Calculated properties

formula & symmetry & functional & remark & result \\
\hline
Mn3P2 & P42/nmc, #137 & r2SCAN+rVV10 & - & total magnetic moment 0.00 μB/formula unit \\
NiPuCl6 & R-3, #148 & r2SCAN+U & - & magnetic moment per formula unit 2.0 μB \\
NbRe & Cmmm, #65 & PBEsol & - & total magnetic moment 0.00 μB per formula unit \\
FePd4Zn & P4/mmm & mTASK & not the ground state & net magnetic moment 0.00 μB/formula unit \\
MnPt6Cu & Fm-3m, #225 & r2SCAN & - & total magnetic moment per formula unit 0.00 μB \\
Bi2O2S & Pnnm, #58 & r2SCAN+D4 & - & net moment per formula unit 0.00 μB \\
VAl35As18P18 & Pm & r2SCANh & the magnetic order is undecided & net magnetic moment 2.00 μB/formula unit \\
La3Rh2O7 & Cmc21, #36 & r2SCAN & the magnetic order is undecided & total magnetic moment 1.00 μB/formula unit \\
La4Y8Ni8Cu4Si20SeS3 & Fmm2 & r2SCAN & - & total magnetic moment 0.00 μB/formula unit \\
V2F7 & P21/c & r2SCAN+U+rVV10 & - & magnetic moment per formula unit 0.00 μB \\
CuHgMn2O6 & C2/m, #12 & HSEsol & - & magnetic moment 0.00 μB per formula unit \\
BaAl2Si2O8 & R-3 & r2SCAN & - & net magnetic moment 0.00 μB/formula unit \\
NiInW2O8 & P1, #1 & r2SCAN+U & - & magnetic moment per formula unit 1.00 μB \\
Co2P5O16 & P2/c & r2SCAN+U & - & total magnetic moment 1.00 μB per formula unit \\
Eu2PI & R-3m, #166 & r2SCAN+rVV10 & the magnetic order is undecided & total magnetic moment 14.0 μB/formula unit \\
MgRuSn4 & I4/mcm, #140 & r2SCAN & - & total magnetic moment 0.00 μB/formula unit \\
Ba2Mn2OSe2F2 & I4/mmm & AM05 & other calculations of this phase find no net moment & magnetic moment per formula unit 9.67 μB \\
Cu32Cd15CoO64 & P1, #1 & r2SCAN+U & the magnetic order is undecided & total magnetic moment per formula unit 3.00 μB \\
BaSrRu2O6 & Imm2 & PBEsol & another spin order may be lower & total spin moment per formula unit 3.27 μB \\
Mn2GaCrS4 & P21/m & r2SCAN & the magnetic order is undecided & magnetic moment per formula unit 0.00 μB \\
Rb2FeSi3O9 & P-1, #2 & r2SCAN+U & the magnetic order is undecided & total magnetic moment 4.00 μB/formula unit \\
AlF & R-3, #148 & r2SCAN & - & net magnetic moment 0.00 μB per formula unit \\
Cr13CoIr2 & P4/mmm & r2SCAN & doubtful; another spin order may be lower & magnetic moment per formula unit 9.15 μB \\
Tm3S4 & Cmmm & r2SCAN+rVV10 & 4f moments left out & magnetic moment 0.00 μB/formula unit \\